Simulation summary

According to DFT-PBEsol, tetragonal ordered Ba0.5Ca0.5Sr2InO (I4/mmm, no. 139) has a lowest optical phonon frequency at Γ (imaginary shown as negative) of 14.27 cm⁻¹. At the DFT-HSE06 level, cubic K2TaBiO6 (Fm-3m, no. 225) shows a lowest optical phonon frequency at Γ (imaginary shown as negative) of 112.7 cm⁻¹. At the PET-OMat-S (machine-learned potential) level, chalcopyrite ZnGeAs2 (+3.6% biaxial strain in the (110) plane) shows a lowest optical phonon frequency at Γ (imaginary shown as negative) of 72.19 cm⁻¹. According to DFT-r2SCAN, hexagonal ZrPtGa (P6_3/mmc, no. 194) (+0.75% uniaxial strain along [11-20]) has a lowest optical phonon frequency at Γ (imaginary shown as negative) of 44.50 cm⁻¹.